DFT results

Compound	Space group	Functional	Energy separation between the two highest valence bands [eV]
InS5ScSr2	#36	DFT (r2SCAN)	0.04
CaMoN2O	#1	DFT (r2SCAN)	0.10
Cl3Re	#166	r2SCAN+rVV10	0.00
C7H6N4S3	#4	r2SCAN+rVV10	0.00
C30H30Er2N2O16	P-1	r2SCAN+rVV10	0.01
HNbSe2	#160	r2SCAN+rVV10	0.69
AgF6Rb2Y	#14	DFT (r2SCAN)	0.00
CdORaSe	#186	r2SCAN+rVV10	0.00
AlK3O3	#12	DFT (r2SCAN)	0.01
Ba6S14Zn6Zr	#140	r2SCAN+rVV10	0.00
ordered Cs0.5K1.5CuP	#6	r2SCAN+rVV10	0.32
DyNaP2S6	#2	DFT (r2SCAN)	0.07
Ba3Se2Te	#71	r2SCAN+rVV10	0.00
C12H11N3O	#4	r2SCAN+rVV10	0.04
InF	Aem2	r2SCAN+rVV10	0.14
BCsO8P2Zn	#2	DFT (r2SCAN)	0.00